Simulation summary

- tantalum pentoxide (Ta<sub>2</sub>O<sub>5</sub>) (Pmmn, orthorhombic), +2% uniaxial strain along [001], other dimensions held: GGA-PBEsol strain-induced change in total energy 5.847 meV atom⁻¹, tension-positive uniaxial stress 6.322 GPa
- zinc-blende ZnPo: HSE06+D3 calculated band gap 0.62 eV
- VNiSi (P-62m): AM05 (remark: not the ground state; doubtful) ΔE (vs. Pnma phase) 39.54 meV atom⁻¹
- LaSnSi (Cmcm, orthorhombic): r²SCAN elastic tensor component C<sub>11</sub> 118 GPa, elastic tensor component C<sub>12</sub> 54.4 GPa, elastic tensor component C<sub>13</sub> 44.4 GPa, elastic tensor component C<sub>22</sub> 86.2 GPa, elastic tensor component C<sub>23</sub> 36.1 GPa, elastic tensor component C<sub>33</sub> 124 GPa
- Si<sub>3</sub>C (Imm2, orthorhombic), -4.5% biaxial strain in the (001) plane, other dimensions held: vdW-DF3-opt2 calculated band gap 0.00 eV
- Hf<sub>2</sub>ZrSi<sub>2</sub>(201) surface (P4/mbm, tetragonal): r²SCAN E<sub>surf</sub> 2.04 J m⁻²
- Pd<sub>2</sub>AgAu<sub>5</sub> (Pbam, orthorhombic): r²SCAN electric field gradient V<sub>zz</sub> at Pd -0.70 ×10²¹ V/m², asymmetry parameter of the electric field gradient at Pd 0.40, Pd quadrupolar coupling constant C<sub>Q</sub> (absolute value) 11.1 MHz, highest ν<sub>NQR</sub>(Pd) 3.24 MHz, electric field gradient V<sub>zz</sub> at Ag 0.87 ×10²¹ V/m², asymmetry parameter of the electric field gradient at Ag 0.43
- LiInCl4 (C2/m): r2SCAN+rVV10 average Bader volume of Li 3.6 Å^3, average Bader volume of In 13.6 Å^3, average Bader volume of Cl 30.1 Å^3
- SrS (100) (Fm-3m) on top of Si (110) (Fd-3m), fit 2: r2SCAN+rVV10 with HSE06 band edges valence band offset ΔE<sub>v</sub> (positive if lower in Si) -1.80 eV, conduction band offset ΔE<sub>c</sub> (positive if lower in Si) 0.501 eV
- LaNi<sub>2</sub>Al<sub>3</sub> (Cmcm, orthorhombic): r²SCAN average net Bader charge per La atom 1.25 e, average net Bader charge per Ni atom -2.30 e, average net Bader charge per Al atom 1.12 e
- Ag3Bi3TiS8 (R-3m): r²SCAN basal-plane hole effective mass 0.20 m0, hole mass parallel to the c-axis 0.55 m0
- magnesium hexafluoroarsenate (Mg(AsF<sub>6</sub>)<sub>2</sub>) (P-1, triclinic), at 300 K: r2SCAN+rVV10 phonon frequency at which cumulative κ<sub>lat</sub> reaches 50% of the total 50 1/cm, phonon frequency at which cumulative κ<sub>lat</sub> reaches 90% of the total 147 1/cm